Within r2SCAN+U, Mo3TlRb2F12 (space group C2/m, monoclinic) is found to have an electron density of states mass of 2.5 m_e, an effective density of conduction states at 300 K of 1e+20 per cm³, a distance to the next conduction band of its spin of 0.12 eV, a distance to the conduction bottom of the other spin of 0.01 eV, a hole mass of 4.2 m_e and a hole density of states mass of 6.2 m_e.
Be(0001) on Ga2O3(100) (β-gallia structure) was studied in r2SCAN+rVV10 (remark: this method failed its lab check), where its work of separation equals 0.48 J/m², its work of adhesion (at most twice the metal's surface energy) equals 0.48 J/m² and its contact angle equals 139 degrees.